Crystal	Method	Remark	Result
amorphous Se0.78As0.22	r2SCAN+rVV10	a learned potential made the glass	isochoric specific heat capacity from harmonic phonons at 500 K 0.314 J/(g K); isochoric specific heat capacity from harmonic phonons at 600 K 0.316 J/(g K)
Fe0.79B0.08P0.07Co0.06 glass	r2SCAN	a learned potential made the glass	isochoric specific heat capacity from harmonic phonons at 500 K 0.468 J/(g K); isochoric specific heat capacity from harmonic phonons at 600 K 0.474 J/(g K)
amorphous Zn0.4Al0.31Ga0.29O1.3	r2SCAN+rVV10	a learned potential made the glass	isochoric specific heat capacity from harmonic phonons at 500 K 0.666 J/(g K); isochoric specific heat capacity from harmonic phonons at 600 K 0.692 J/(g K)
Fe0.55P0.19Co0.18B0.08 glass	r2SCAN	a learned potential made the glass	isochoric specific heat capacity from harmonic phonons at 500 K 0.492 J/(g K); isochoric specific heat capacity from harmonic phonons at 600 K 0.500 J/(g K)
amorphous S0.73Ge0.27	r2SCAN+rVV10	a learned potential made the glass	isochoric specific heat capacity from harmonic phonons at 500 K 0.551 J/(g K); isochoric specific heat capacity from harmonic phonons at 600 K 0.560 J/(g K)
amorphous Hf70Al25Si5 oxynitride with 50% N	r2SCAN+rVV10	a learned potential made the glass	isochoric specific heat capacity from harmonic phonons at 100 K 0.117 J/(g K); isochoric specific heat capacity from harmonic phonons at 150 K 0.174 J/(g K); isochoric specific heat capacity from harmonic phonons at 200 K 0.222 J/(g K); isochoric specific heat capacity from harmonic phonons at 250 K 0.260 J/(g K); isochoric specific heat capacity from harmonic phonons at 300 K 0.288 J/(g K); isochoric specific heat capacity from harmonic phonons at 400 K 0.326 J/(g K)
amorphous hafnium aluminum silicon oxynitride (Al/(Hf+Al+Si) = 0.23, Si/(Hf+Al+Si) = 0.23, N/(N+O) = 0.5)	r2SCAN+rVV10	a learned potential made the glass	isochoric specific heat capacity from harmonic phonons at 100 K 0.124 J/(g K); isochoric specific heat capacity from harmonic phonons at 150 K 0.189 J/(g K); isochoric specific heat capacity from harmonic phonons at 200 K 0.245 J/(g K); isochoric specific heat capacity from harmonic phonons at 250 K 0.290 J/(g K); isochoric specific heat capacity from harmonic phonons at 300 K 0.326 J/(g K); isochoric specific heat capacity from harmonic phonons at 400 K 0.375 J/(g K)
amorphous SnZnOx (Sn:Zn = 53:47)	r2SCAN+rVV10	a learned potential made the glass	isochoric specific heat capacity from harmonic phonons at 500 K 0.482 J/(g K); isochoric specific heat capacity from harmonic phonons at 600 K 0.496 J/(g K)
Fe0.56Hf0.18Si0.16Ta0.1 glass	r2SCAN	a learned potential made the glass	isochoric specific heat capacity from harmonic phonons at 500 K 0.281 J/(g K); isochoric specific heat capacity from harmonic phonons at 600 K 0.284 J/(g K)
amorphous Si0.73Zr0.12Ti0.09B0.06O1.97	r2SCAN+rVV10	a learned potential made the glass	isochoric specific heat capacity from harmonic phonons at 100 K 0.255 J/(g K); isochoric specific heat capacity from harmonic phonons at 150 K 0.390 J/(g K); isochoric specific heat capacity from harmonic phonons at 200 K 0.501 J/(g K); isochoric specific heat capacity from harmonic phonons at 250 K 0.594 J/(g K); isochoric specific heat capacity from harmonic phonons at 300 K 0.672 J/(g K); isochoric specific heat capacity from harmonic phonons at 400 K 0.789 J/(g K)
Co0.77Ta0.15Cr0.08 glass	r2SCAN	a learned potential made the glass; some cells are partly ordered	isochoric specific heat capacity from harmonic phonons at 500 K 0.316 J/(g K); isochoric specific heat capacity from harmonic phonons at 600 K 0.319 J/(g K)
Fe0.63B0.24Nb0.13 glass	r2SCAN	a learned potential made the glass	isochoric specific heat capacity from harmonic phonons at 500 K 0.466 J/(g K); isochoric specific heat capacity from harmonic phonons at 600 K 0.475 J/(g K)